- CrGa₁₅Si₈Te₈ (C2): HSE06 computed bandgap 0.60 eV
- Cd2Sn2AsSb3 (C2), -2.25% biaxial strain in the (100) plane: r²SCAN computed bandgap 0.00 eV
- 1T-PtS₂: GW (G0W0@r²SCAN) computed bandgap 1.18 eV [experiment: band gap 0.95 eV]
- α-BiTaO₄: HSEsol computed bandgap 4.49 eV [experiment: BiTaO4 (phase not stated): band gap 2.7 eV]
- Rb₄Mn₃F₁₀ (I4/mmm): HSE06 computed bandgap 5.19 eV
- Mg₃GaN (Pm3̄m): HISS computed bandgap 0.00 eV
- Ti₂PtSiGe (Pmc2₁): HSE06 computed bandgap 0.00 eV
- Cs₃LiAg₂TeS₂ (P2₁/m), start: r²SCAN: GW (G0W0@r²SCAN) computed bandgap 2.56 eV
- C₈H₈O₁₄P₂Sn₄ (P2₁/c): HSE06 computed bandgap 3.67 eV
- CdBrCl (R3m): HSE06 computed bandgap 4.20 eV
- Bi₂Mg₁₀Te₇ (C2): HSE06 computed bandgap 2.21 eV
- SrMoF5 (C2/c): HSE06 computed bandgap 3.88 eV